compound, symmetry, theory, result
intermetallic Nb₂Pt₂Ag₅Pd₃, "Cm, no. 8", optB88-vdW, unit-cell volume (Z = 2) 398.2 Å³; volume per atom 16.59 Å³
As₃Mg₆P, "P4₂/nmc, no. 137", r2SCAN+rVV10, volume of the conventional unit cell 922.0 Å³; number of formula units Z 4; volume per atom 23.05 Å³
BeGeNa₂P₂, "P3m1, no. 156", SCAN, volume of the conventional unit cell (6 atoms) 116.9 Å³
GeO₄Zn₂, "Imma, no. 74", PET-OMAD-S (machine-learned potential), unit cell volume (56 atoms) 589.9 Å³